DFT-r2SCAN gives a neutral native Y interstitial in Y-Pd-Ag compound Y2PdAg (P4/mmm, tetragonal) (periodic cell with 32 atoms) a largest atomic shift in the host crystal of 1.353 Å.

r²SCAN+rVV10 predicts that a neutral Li interstitial defect in tantalum tungsten tin sulfide TaW2SnS8 (Imm2, orthorhombic) (periodic cell with 24 atoms) (remark: doubtful: the cells may differ in a second way, such as a distortion that only some of them made, so their differences needn't come from the stated change) has a largest atomic shift in the host crystal of 0.979 Å.